Simulation summary

Al5CuY6 (Cmmm) by r²SCAN → electron occupation of the 4d subshell per yttrium atom 2.2, occupied Y 4d band center relative to the Fermi level -1.97 eV, electron occupation of the 3d subshell per copper atom 9.7, occupied Cu 3d band center relative to the Fermi level -2.78 eV, electron occupation of the 3p subshell per aluminum atom 2.2, occupied Al 3p band center relative to the Fermi level -2.04 eV
CuZnW2O8 (P1) by r2SCAN+U → electron occupation of the 3d subshell per copper atom 9.1, occupied Cu 3d band centre relative to the VBM -3.21 eV, electron occupation of the 3d subshell per zinc atom 9.9, occupied Zn 3d band centre relative to the VBM -4.23 eV, electron occupation of the 5d subshell per tungsten atom 3.0, occupied W 5d band centre relative to the VBM -4.34 eV
FeAg3F8 (P1) by r2SCAN+U → electron occupation of the 4d subshell per silver atom 9.5, occupied Ag 4d band centre relative to the VBM -2.21 eV, electron occupation of the 3d subshell per iron atom 5.5, occupied Fe 3d band centre relative to the VBM -6.40 eV, electron occupation of the 2p subshell per fluorine atom 5.7, occupied F 2p band centre relative to the VBM -3.82 eV
Ni3AsSe (Pmc21) by r²SCAN → electron occupation of the 3d subshell per nickel atom 8.8, occupied Ni 3d band center relative to the Fermi level -2.17 eV, electron occupation of the 4s subshell per arsenic atom 1.7, occupied As 4s band center relative to the Fermi level -12.38 eV, electron occupation of the 4p subshell per arsenic atom 3.7, occupied As 4p band center relative to the Fermi level -4.93 eV
C24H20CdN10O6 (P-1) by r2SCAN+rVV10 → electron occupation of the 4d subshell per cadmium atom 9.9, occupied Cd 4d band centre relative to the VBM -6.85 eV, electron occupation of the 2p subshell per carbon atom 2.5, occupied C 2p band centre relative to the VBM -5.28 eV, electron occupation of the 2p subshell per oxygen atom 4.7, occupied O 2p band centre relative to the VBM -3.58 eV
SnEuBr4 (R-3m) by r2SCAN+rVV10 → electron occupation of the 5d subshell per europium atom 1.2, electron occupation of the 4f subshell per europium atom 6.9, occupied Eu 4f band center relative to the Fermi level -0.14 eV, electron occupation of the 5s subshell per tin atom 2.0, occupied Sn 5s band center relative to the Fermi level -7.08 eV, electron occupation of the 5p subshell per tin atom 1.4
LaNiRu (Imma) by r²SCAN → electron occupation of the 5d subshell per lanthanum atom 2.4, occupied La 5d band center relative to the Fermi level -2.58 eV, electron occupation of the 4f subshell per lanthanum atom 0.3, occupied La 4f band center relative to the Fermi level -1.69 eV, electron occupation of the 3d subshell per nickel atom 8.8, occupied Ni 3d band center relative to the Fermi level -1.73 eV
PtPd4 (I4/m) by r²SCAN → electron occupation of the 4d subshell per palladium atom 9.2, occupied Pd 4d band center relative to the Fermi level -2.68 eV, electron occupation of the 5d subshell per platinum atom 8.9, occupied Pt 5d band center relative to the Fermi level -3.04 eV
VSnTl2Br6 (P21/c) by r2SCAN+U+rVV10 → electron occupation of the 6s subshell per thallium atom 2.0, occupied Tl 6s band centre relative to the VBM -4.26 eV, electron occupation of the 6p subshell per thallium atom 0.8, electron occupation of the 5s subshell per tin atom 1.9, occupied Sn 5s band centre relative to the VBM -5.51 eV, electron occupation of the 5p subshell per tin atom 1.4
URbBS4 (P21/m) by r²SCAN → electron occupation of the 3p subshell per sulfur atom 4.5, occupied S 3p band centre relative to the VBM -2.83 eV
Cr2V4C3S3 (C2/c) by r²SCAN → electron occupation of the 3p subshell per sulfur atom 4.6, occupied S 3p band center relative to the Fermi level -5.15 eV
C8H20Br4N2Pb (P21/c) by r2SCAN+rVV10 → electron occupation of the 2p subshell per nitrogen atom 3.9, occupied N 2p band centre relative to the VBM -8.45 eV, electron occupation of the 1s subshell per hydrogen atom 0.6, occupied H 1s band centre relative to the VBM -6.05 eV, electron occupation of the 6s subshell per lead atom 2.0, occupied Pb 6s band centre relative to the VBM -6.61 eV
In3ZnCu8 (R3m) by r²SCAN → electron occupation of the 5p subshell per indium atom 2.6, occupied In 5p band center relative to the Fermi level -3.88 eV
SnSc2As (Cmcm) by r²SCAN → electron occupation of the 4s subshell per arsenic atom 1.6, occupied As 4s band center relative to the Fermi level -10.82 eV, electron occupation of the 4p subshell per arsenic atom 4.1, occupied As 4p band center relative to the Fermi level -2.74 eV
Rb7EuFe6O34P8 (P-1) by r2SCAN+U → electron occupation of the 3d subshell per iron atom 5.6, occupied Fe 3d band centre relative to the VBM -5.63 eV, electron occupation of the 3p subshell per phosphorus atom 1.0, occupied P 3p band centre relative to the VBM -5.23 eV, electron occupation of the 2p subshell per oxygen atom 5.1, occupied O 2p band centre relative to the VBM -2.96 eV
Sc(HPO4)(H2PO4)·H2O (P21/c) by r²SCAN → electron occupation of the 3d subshell per scandium atom 1.1, occupied Sc 3d band centre relative to the VBM -3.37 eV, electron occupation of the 1s subshell per hydrogen atom 0.4, occupied H 1s band centre relative to the VBM -7.32 eV, electron occupation of the 3p subshell per phosphorus atom 1.1, occupied P 3p band centre relative to the VBM -5.22 eV